{"compound": "orthorhombic Ag2HgSiS4", "space_group": "Pmn21", "method": "HSE06+SOC", "intrinsic electrical conductivity in the a direction divided by the relaxation time at 900 K [×10¹⁸ per Ω m s]": 0.00022, "conductivity-to-relaxation-time ratio (undoped, b direction, 900 K) [×10¹⁸ per Ω m s]": 0.00013, "intrinsic c-axis conductivity normalised by the relaxation time τ at 900 K [×10¹⁸ per Ω m s]": 0.00015}
{"compound": "hexagonal lanthanum(III) oxide", "system": "Sr at the La position", "method": "HSE06", "remark": "the host may rearrange around Sr_La(+1)", "total magnetisation (charge state +1) [Bohr magnetons]": 2}
{"compound": "Ni3Sb2Se2", "space_group": "C2/m", "method": "r²SCAN", "modulus of rigidity (G) [GPa]": 43.3, "Young's modulus of elasticity [GPa]": 112, "Poisson's ratio": 0.30, "crystal density [g/cm3]": 7.66, "B [GPa]": 92.0, "A^U": 0.20}
{"compound": "monoclinic dibarium trisilicate (Ba2Si3O8)", "space_group": "P21", "system": "-1.5% biaxial strain in the (001) plane", "method": "r²SCAN", "ΔE vs. the undeformed cell [meV atom⁻¹]": 2.428, "average of the two in-plane principal stresses (tension taken as positive) [GPa]": -1.708}
{"compound": "orthorhombic BaYAgSe3", "space_group": "Cmcm", "system": "Mg at the Y position, in the growth that favours it most", "method": "r2SCAN+rVV10 with HSE06 band edges", "formation energy E_f of the defect with charge 0 for a Fermi level at the top of the valence band [eV]": 1.10, "formation energy E_f of the defect with charge -1 for a Fermi level at the top of the valence band [eV]": 1.13}
{"compound": "cubic Cs2BaHgF6", "space_group": "Fm-3m", "method": "r²SCAN", "nearest-neighbour bond length d(Hg–F) [Å]": 2.30, "nearest-neighbour bond length d(Ba–F) [Å]": 2.52, "nearest-neighbour bond length d(Cs–F) [Å]": 3.40}
{"compound": "monoclinic Ag2Ga2SSe3", "space_group": "C2", "system": "-0.8% biaxial strain in the (001) plane", "method": "SevenNet-0 (machine-learned potential)", "lowest optical-branch frequency at the BZ center (negative for an imaginary mode) [cm^-1]": 31.14}
{"compound": "cubic RhSbTe", "space_group": "P213", "method": "r²SCAN", "remark": "signs depend on the cell's orientation", "piezoelectric constant d14 [pC/N]": 3.1}
{"compound": "Ca3W2N6", "space_group": "I4/mmm", "system": "(101) surface, 11.4 Å film", "method": "LDA", "calculated electronic band gap [eV]": 0.5}
{"compound": "tetragonal La2Pt4SnGe3", "space_group": "P-4m2", "method": "r²SCAN", "crystal density [g/cm3]": 11.4}
{"compound": "monoclinic Ag2MnCr2Se6", "space_group": "C2/m", "method": "r²SCAN", "electron effective mass along a [mₑ]": 0.79, "electron mass parallel to the b-axis [mₑ]": 2.1, "effective electron mass along c* [mₑ]": 7.4}
{"compound": "MoSSe on PtSeTe", "method": "r2SCAN+rVV10 with HSE06 band edges", "Ec(MoSSe) - Ec(PtSeTe) [eV]": 0.0956}
{"compound": "cubic MgHfIrAl", "space_group": "F-43m", "method": "r²SCAN", "distance to the convex hull [meV atom⁻¹]": 56, "atomization energy per atom [eV per atom]": 5.40, "crystal density [g/cm3]": 10.76, "DFT+SOC formation energy [eV per atom]": -0.710}
{"compound": "tetragonal Ti2WCr3", "space_group": "P4/mmm", "method": "PBEsol", "B0 [GPa]": 186}
{"compound": "monoclinic Pd8Bi2Te", "space_group": "C2/m", "method": "HSE06", "calculated E_gap with SO coupling [eV]": 0.00}
{"compound": "orthorhombic C12H18F4O6", "space_group": "P21212", "method": "HSE06", "calculated electronic band gap [eV]": 7.0}
{"compound": "tetragonal LiHf2Al9", "space_group": "P4/mmm", "method": "r²SCAN", "absolute value of the nuclear quadrupole coupling constant of hafnium [MHz]": 227, "frequency of the uppermost Hf NQR line [MHz]": 48.6}
{"compound": "monoclinic K4NiO4", "space_group": "C2/m", "system": "spins alternating (010) planes", "method": "PBEsol", "net spin moment [Bohr magnetons per atom]": 0.0}
{"compound": "Ba4PtP", "space_group": "P2/m", "system": "+1% biaxial strain in the (010) plane, other dimensions held", "method": "r²SCAN", "lowest optical-branch frequency at the BZ center (negative for an imaginary mode) [cm^-1]": 46.15}
{"compound": "monoclinic TaVO5", "space_group": "P21/c", "system": "interstitial Ta", "method": "HSE06", "trap level Et − Ev (+5/+4) [eV]": 2.64, "trap depth Ec − Et (+5/+4) [eV]": 0.97}
{"compound": "orthorhombic ordered Mg0.75Cd0.25O", "space_group": "Pmmm", "system": "+0.75% uniaxial strain along [100]", "method": "r2SCAN+D3(BJ)", "ΔE vs. the undeformed cell [meV atom⁻¹]": 0.480, "applied uniaxial stress (σ > 0 for tension) [GPa]": 1.984}
{"compound": "MoSe2 on HfNCl", "method": "r2SCAN+rVV10", "areal binding energy [meV Å⁻²]": 14.52, "d_int [Å]": 3.437, "interface dipole (ID) [eV]": 0.108}
{"compound": "tetragonal CuMg6ZnO8", "space_group": "P4/mmm", "system": "(0 0 1) facet, top layer Mg2O2, then MgZnO2", "method": "r²SCAN", "WF [eV]": 3.2}
{"compound": "Nd2CoMnO6", "space_group": "P21/c", "system": "(010) surface, ending in O over O and Nd", "method": "r2SCAN+U", "remark": "4f levels left out", "energy of occupied surface states above the valence band maximum [eV]": 0.25, "empty surface state depth below EC [eV]": 0.53, "mean in-plane tensile surface stress [N/m]": 0.8}